Calculated properties

Q: What does r2SCAN meta-GGA give for Sr₂BiHfO₆ in P2₁/c?
A: The atomic volume is 14.6 Å^3/atom.

Task: estimate the r2SCAN meta-GGA result for Ni9SiTe2 in P4mm.
Answer: theoretical density 7.89 g/cm³, signed distance to the hull of all other phases (positive above) 37 meV per atom, cohesive energy per atom 4.43 eV per atom and N(E_F) 0.77 per eV per atom

Task: estimate the r2SCAN meta-GGA result for CaAs2O6 in P-31m.
Answer: r2SCAN Boltzmann-transport lattice thermal conductivity κ_l along the best-conducting direction at 300 K 21.72 W m-1 K-1

Task: estimate the r2SCAN meta-GGA result for V₂Co₃Ga in Cmmm.
Answer: formation enthalpy -0.20 eV per atom

Q: What does HSE06 + SOC give for electron transport in In₂AlP₃ in I4̄m2?
A: The maximum power factor divided by relaxation time at 300 K is 11 ×10¹⁰ W/(m K² s), the maximum power factor divided by relaxation time at 600 K is 39 ×10¹⁰ W/(m K² s) and the maximum power factor divided by relaxation time at 900 K is 82 ×10¹⁰ W/(m K² s).

Task: estimate the r²SCAN+rVV10 result for monoclinic HfSe₃(001) covered by orthorhombic Co₂Si(100), fit 2 (remark: this method failed a lab check: work of separation).
Answer: ideal work of separation 1.90 J/m^2

Task: estimate the HSE06 hybrid DFT result for the (101) surface of CdGa2SnAs4 in I-42m (ending in half a plane of Cd over As, from the bulk band edges).
Answer: conduction band minimum below the vacuum level 4.34 eV

Q: What does r²SCAN+U give for FeP₂O₆ in C2/c?
A: The distance to the convex hull is 0.0 meV per atom and the theoretical density is 3.24 g/cm³.

Q: What does HSE06 hybrid DFT give for Fe₇(HPO₄)₄(PO₄)₂ in P1̄?
A: The calculated band gap is 3.60 eV.

Task: estimate the r2SCAN meta-GGA result for Ni12AlAs3 in P4/mmm.
Answer: reflectivity for light of wavelength 450 nm 55 %, reflectivity for light of wavelength 550 nm 66 %, reflectivity for light of wavelength 633 nm 70 % and reflectivity for light of wavelength 650 nm 71 %

Task: estimate the r2SCAN meta-GGA result for Ti₆ZnIn₅ in Cmmm.
Answer: T_Curie 206 K, mean-field ordering temperature 345 K and energy width of the spin-wave spectrum 469 meV

Q: What does r²SCAN+rVV10 give for SiTe in Cmc2₁?
A: The √⟨u_a²⟩ of Si at 298 K is 0.100 Å, the u_rms(Si) along b at 298 K is 0.129 Å, the Si c-axis RMS displacement at 298 K is 0.109 Å, the √⟨u_a²⟩ of Te at 298 K is 0.099 Å, the u_rms(Te) along b at 298 K is 0.132 Å and the Te c-axis RMS displacement at 298 K is 0.143 Å.

Task: estimate the r2SCAN meta-GGA result for kesterite Ag2ZnGeS4 in I-4.
Answer: S c-axis RMS displacement at 298 K 0.127 Å and u_rms,⊥c(S, 298 K) 0.113 Å

Task: estimate the r2SCAN meta-GGA result for Pd3Cu2Au2 in C2/m.
Answer: worst-axis resistivity scaling figure of merit ρ_0 × λ 14.7 ×10⁻¹⁶ Ω m²

Task: estimate the r2SCAN meta-GGA result for LaSi₃O₂ in P3̄m1.
Answer: formation enthalpy -1.93 eV per atom

Task: estimate the r2SCAN meta-GGA result for HfIrGe in Pnma.
Answer: K_0 211 GPa

Task: estimate the r2SCAN meta-GGA result for Hf₂FeCu₃Al₂ in P3m1.
Answer: plasma frequency ω_p 2.90 eV, r.m.s. Fermi speed 3.36 ×10⁵ m/s, ρ_0λ product 21.6 ×10⁻¹⁶ Ω m², ω_p,min 1.37 eV, ω_p,max 3.42 eV and ρ_0λ along the best axis 15.8 ×10⁻¹⁶ Ω m²

Q: What does r2SCAN meta-GGA give for Mg₂GeO₄ in Imma (300 K)?
A: The lattice thermal conductivity along the a axis is 18 W m-1 K-1, the b-direction phonon thermal conductivity k_ph is 23 W m-1 K-1 and the lattice thermal conductivity κ_l in the c direction is 20 W m-1 K-1.

Q: What does r2SCAN meta-GGA give for Y₃Pd₁₂Ag in P4/mmm?
A: The mean imaginary dielectric constant ε₂ due to interband transitions at wavelengths of 800 to 2500 nm is 23.

Q: What does r²SCAN + SOC give for p-type transport in Pd₃TlH in Pm3̄m (remark: The undoped crystal's own electrons and holes change the coefficient by 10 μV/K or more up to 10²¹ per cm³ at 300 K, up to 10²¹ at 600 K and up to 10²¹ at 900 K, and the second set's often at heavier doping and lower temperature too. Those values hang on the overlap, and on giving electrons and holes the same relaxation time. r2SCAN can close a real gap. HSE06 gives these bands no gap)?
A: The thermopower S with 1e+18 carriers/cm³ at 600 K is 17 μV/K, the thermopower S with 1e+19 carriers/cm³ at 600 K is 17 μV/K, the thermopower S with 1e+20 carriers/cm³ at 600 K is 17 μV/K and the thermopower S with 1e+21 carriers/cm³ at 600 K is 17 μV/K.

Q: What does r2SCAN meta-GGA give for Ca₂Ir₂GaSn₃ in Cm?
A: The mean imaginary dielectric constant ε₂ due to interband transitions at wavelengths of 800 to 2500 nm is 25.

Q: What does HSE06 + SOC give for electron transport in BiGeTe₃ in P3̄1m?
A: The peak thermoelectric power factor per relaxation time at 300 K for a thermopower magnitude of 100 μV/K or more is 1.1 ×10¹⁰ W/(m K² s), the peak thermoelectric power factor per relaxation time at 600 K for a thermopower magnitude of 100 μV/K or more is 8.3 ×10¹⁰ W/(m K² s) and the peak thermoelectric power factor per relaxation time at 900 K for a thermopower magnitude of 100 μV/K or more is 26 ×10¹⁰ W/(m K² s).

Q: What does r2SCAN meta-GGA give for Cu₃GaO₆ in P2₁/c?
A: The calculated band gap is 0.80 eV.

Q: What does r2SCAN meta-GGA give for electrons trapped by the film itself in InGaZnO glass (atomic ratio In:Ga:Zn:O = 14.3:14.3:14.3:57.1) (mean of the individual site values) (remark: the same calculation in HSE06 failed its lab check; a learned potential made the glass; only 1 of 6 sites gave a value)?
A: The acceptor ionization energy (-1/0) is 2.28 eV, the double acceptor level (-2/-1) above E_v is 2.17 eV and the transition level (-2/0) above E_v is 2.22 eV.

Q: What does r2SCAN meta-GGA give for YMgGaGe2 in P3m1?
A: The atomic volume is 21.7 Å^3/atom.

When unstrained GaSe (phase not stated) is measured, the refractive index is 3 (at 514 nm, coarsely rounded value).
Q: What does TASK give for β-GaSe ([0001] axis strained uniaxially by +0.5%)?
A: The strong-absorption onset (α = 10 μm⁻¹) is 3.864 eV, the reflectance R at λ = 589 nm is 19.72 %, the refractive index at 589 nm is 2.598, the extinction coefficient κ (λ = 589 nm) is 0.000, the refractive index at 193 nm is 1.833 and the extinction coefficient κ (λ = 193 nm) is 1.863.

Q: What does r²SCAN with hybrid band edges give for amorphous Be0.7Ga0.3O1.15 on GaN (remark: a learned potential made the glass; this method failed a lab check: barrier for electrons)?
A: The conduction band discontinuity ΔE_c (positive if higher in Be₀.₇Ga₀.₃O₁.₁₅) is 1.717 eV.

Q: What does HSE06 hybrid DFT give for C₁₄H₄N₂O₈Zn₂ in P4₂/mnm?
A: The calculated E_g^dir is 4.06 eV and the calculated electronic band gap E_g with SOC included is 4.01 eV.

Task: estimate the r2SCAN meta-GGA result for Rb₂NaCdF₆ in Fm3̄m.
Answer: Cd magnetic moment 0.21 μB and F magnetic moment 0.14 μB

Task: estimate the r2SCAN meta-GGA result for La₃MnGaS₇ in P6₃.
Answer: net spin moment 0.00 μB/atom

Q: What does r2SCAN meta-GGA give for PrFe₂Ge₂ in I4/mmm?
A: The number of 4p electrons per germanium atom in filled states is 3.1 and the centre of gravity of the occupied Ge 4p states with respect to the Fermi energy is -3.04 eV.

Task: estimate the r2SCAN meta-GGA result for the (101) face of Rh₃Si in I4/mcm (slab thickness = 4.3 Å).
Answer: specific surface energy 2.12 J/m^2